Computed values

With r2SCAN, we obtain for LaTlSe<sub>2</sub> in P6<sub>3</sub>/mmc a theoretical smallest direct gap of 2.598 eV.
Calculations on TlOsH<sub>2</sub>Br<sub>8</sub> in C2/m with r2SCAN+rVV10 yield a distance to the next valence band of its spin of 0.06 eV.
Calculations on Y4ZrSi3 in P-31m with r2SCAN yield a shear modulus of 56 GPa and a Young's modulus of 137 GPa.
Calculations on Fr<sub>2</sub>LiAmI<sub>6</sub> in Fm-3m with r2SCAN+rVV10 yield a sizes of spin moments (with spin-orbit coupling, Am) of 5.82 μB and a net spin moment (with spin-orbit coupling) of 5.87 μB per formula unit.
Calculations on kappa-Al<sub>2</sub>O<sub>3</sub> with HSE06 yield a theoretical least direct gap of 7.00 eV. Experiment gives Al2O3 (sapphire, R-3c) a band gap of 9.0 eV.
Calculations on Ba<sub>2</sub>LaTaSe<sub>6</sub> in R-3 with r2SCAN+D3(BJ) yield a mean electron effective mass of 0.42 m_e.
With r2SCAN with HSE06 band edges, we obtain for Si on Al's site in zinc-blende AlP in F-43m (remark: further charges may be stable) a unpaired electrons (charge +1) of 0.00 and a unpaired electrons (charge 0) of 1.
Calculations on dysprosium replacing magnesium in rock-salt MgS in Fm-3m (in the growth environment that most promotes this defect) with r2SCAN with HSE06 band edges (remark: further charges may be stable) yield a formation energy with Fermi level at valence band top (charge +1) of -2.46 eV and a formation energy with Fermi level at valence band top (charge 0) of 1.12 eV.